Simulation summary

RbAu3Sn (R3m) by r2SCAN => unit cell volume (hexagonal axes, 15 atoms) 424.3 Å³